DFT results

When LiHgPO4 [P-421m, No. 113] (T/K = 300) is calculated with r2SCAN+rVV10, the median free path (heat carriers) is 17 nm, the median speed (heat carriers) is 2.2 km/s and the median lifetime (heat carriers) is 9.2 ps. When Sr2SnS3F2 [Pnma] (at 300 K) is calculated with DFT-r2SCAN, the median free path (heat carriers) is 27 nm, the median speed (heat carriers) is 2.4 km/s and the median lifetime (heat carriers) is 8.8 ps. When 21H-SiC (T/K = 300) is calculated with DFT-r2SCAN, the median free path (heat carriers) is 730 nm, the median speed (heat carriers) is 6.7 km/s and the median lifetime (heat carriers) is 110 ps. We ran DFT-r2SCAN on Gd2Si2O7 [Pnma] (at 600 K) and found that its median free path (heat carriers) is 27 nm, its median speed (heat carriers) is 2.9 km/s and its median lifetime (heat carriers) is 7.5 ps. We ran DFT-r2SCAN on γ-BiB3O6 [P21/c] (at 300 K) and found that its median free path (heat carriers) is 10 nm, its median speed (heat carriers) is 2.4 km/s and its median lifetime (heat carriers) is 8.8 ps. When Fe2TaTe3 [P21/m, No. 11] (T/K = 300) is calculated with r2SCAN+rVV10, the median free path (heat carriers) is 46 nm, the median speed (heat carriers) is 1.6 km/s and the median lifetime (heat carriers) is 26 ps. We ran r2SCAN+rVV10 on Y5AgSe8 [F-43m, No. 216] (T/K = 300) and found that its median free path (heat carriers) is 51 nm, its median speed (heat carriers) is 1.7 km/s and its median lifetime (heat carriers) is 22 ps. When MoIr3 [P63/mmc, No. 194] (T/K = 600) is calculated with DFT-r2SCAN, the median free path (heat carriers) is 15 nm, the median speed (heat carriers) is 2.2 km/s and the median lifetime (heat carriers) is 7.5 ps. We ran DFT-r2SCAN on La3AgSnS7 [P63, No. 173] (T/K = 600) and found that its median free path (heat carriers) is 15 nm, its median speed (heat carriers) is 2.1 km/s and its median lifetime (heat carriers) is 7.3 ps. We ran r2SCAN+U on orthorhombic NaMnO2 (T/K = 300) and found that its median free path (heat carriers) is 15 nm, its median speed (heat carriers) is 3.7 km/s and its median lifetime (heat carriers) is 3.7 ps. When gamma-GaSe [R3m] (at 300 K) is calculated with r2SCAN+rVV10, the median free path (heat carriers) is 120 nm, the median speed (heat carriers) is 2.2 km/s and the median lifetime (heat carriers) is 45 ps. We ran DFT-r2SCAN on Nd4Si3S12 [R3c] (at 600 K) and found that its median free path (heat carriers) is 2.4 nm, its median speed (heat carriers) is 1.7 km/s and its median lifetime (heat carriers) is 1.6 ps.